DFT results

ZrCr₆Ge₆ [P6/mmm] was studied in PET-OMat-S (machine-learned potential), where its unit cell volume (13 atoms) equals 182.8 Å³. Within DFT-r2SCAN, ordered Ta₀.₅Nb₁.₅Ni [Fmm2] is found to have a unit cell volume of 373.2 Å³ and a number of atoms in the cell of 24. Within rigid-ion Morse (force field), Sr₂ZrTiO₆ [P4/mmm] is found to have a unit cell volume of 133.1 Å³ and a number of formula units Z of 1. Within DFT (LDA), Tc₃NiP₄ [Pm] is found to have a unit cell volume (8 atoms) of 102.2 Å³. Within DFT-PBEsol, lanthanum disilicate [P2₁/m] is found to have a unit cell volume of 321.6 Å³ and a number of formula units Z of 2. In₅GaAs₆ [Cm] was studied in DFT-PBE, where its unit cell volume equals 682.8 Å³ and its number of atoms in the cell equals 24. Within PET-OMat-S (machine-learned potential), orthorhombic magnesium silicon nitride [Pna2₁] is found to have a unit cell volume (16 atoms) of 173.7 Å³. Within PET-OMAD-S (machine-learned potential), LiCuTi₄S₈ [F4̄3m] is found to have a unit cell volume (56 atoms) of 978.8 Å³.